DFT results

Crystal; Space group; Method; Remark; Result
trigonal Cd2SSe; P3m1, No. 156; vdW-DF-C09; -; "unit cell volume 431.7 Å³; number of formula units Z 4"
orthorhombic germanium selenide; Cmcm, No. 63; r²SCAN+rVV10; -; unit cell volume (Z = 4) 209.9 Å³
hexagonal ErHSe; P-6m2, No. 187; DFT-r2SCAN; -; unit cell volume (Z = 1) 47.97 Å³
KAu3Sn3; Pmmn; r²SCAN+SOC; -; unit cell volume (14 atoms) 337.4 Å³
Ra3In2O5Cl2; I4/mmm; DFT-r2SCAN; -; "unit cell volume 478.6 Å³; number of atoms in the cell 24"
cubic Mn3CuC; Pm-3m, No. 221; DFT-r2SCAN; -; "unit cell volume 61.60 Å³; number of formula units Z 1"
monoclinic La4O3S3; P2/m, No. 10; MACE-MPA-0 (machine-learned potential); -; "unit cell volume 218.4 Å³; number of formula units Z 1; volume per atom 21.84 Å³"
rhombohedral MgCd2CoO4; R3m, No. 160; DFT-PBEsol; not the ground state; unit cell volume (hexagonal axes, 24 atoms) 329.7 Å³
cubic Nb3Rh; Fm-3m, No. 225; vdW-DF-cx; -; unit cell volume (Z = 4) 265.4 Å³
Na2(NH3)3BC3N3; Cmc21; r²SCAN+rVV10; -; "unit cell volume 927.4 Å³; number of formula units Z 4"
tetragonal BaCaZr2O6; P4/mmm, No. 123; DFT-PBE; -; "unit cell volume 146.3 Å³; number of atoms in the cell 10"
monoclinic Cd3AsIBr2; Pm, No. 6; r²SCAN+rVV10; -; "unit cell volume (Z = 1) 227.1 Å³; volume per atom 32.44 Å³"
BaZnSiO4; P63; DFT-r2SCAN; -; "unit cell volume 625.4 Å³; number of atoms in the cell 42; volume per atom 14.89 Å³"
trigonal HfSeS; P3m1, No. 156; r²SCAN+D4; -; unit cell volume (Z = 1) 72.72 Å³
tetragonal Zn2BC2; I4/mmm, No. 139; MS-B86bl; -; unit cell volume (Z = 2) 107.6 Å³
CsKLaBiS4; P2/m; PET-OMat-S+D3(BJ) (machine-learned potential); -; "unit cell volume 236.7 Å³; number of atoms in the cell 8"
CsCl-type potassium iodide; -; DFT-PBE; -; "unit cell volume 82.04 Å³; number of formula units Z 1"
tetragonal Sc2V5Co6Sn2Sb5; I-4m2, No. 119; DFT-r2SCAN; -; unit cell volume (40 atoms) 694.4 Å³
VZn3Ga3; R-3m; DFT-PBEsol; -; "unit cell volume (hexagonal axes) 322.2 Å³; number of formula units Z 3"
orthorhombic Cs3KAg4O4; Imm2, No. 44; MACE-MPA-0 (machine-learned potential); -; "unit cell volume (24 atoms) 651.4 Å³; volume per atom 27.14 Å³"
tetragonal CsNaOsO4; I-4, No. 82; r²SCAN+D3(BJ); -; unit cell volume (Z = 2) 319.5 Å³
monoclinic RbLiO; P2_1/m, No. 11; DFT-HSE06; -; unit cell volume (6 atoms) 108.0 Å³
tetragonal GeSb2Se4; I-4m2, No. 119; DFT-PBE; -; "unit cell volume (Z = 2) 372.2 Å³; volume per atom 26.59 Å³"
trigonal silver thiogallate; P3m1, No. 156; DFT (LDA); -; "unit cell volume 71.21 Å³; number of atoms in the cell 4"